compound, symmetry, functional, remark, energy above hull [meV/atom], density [g/cm³], formation energy with spin-orbit coupling [eV/atom]
TmMo₂SbO₉, "C2/c, No. 15", DFT-r2SCAN, 4f levels left out, 0.0, 5.28, -2.394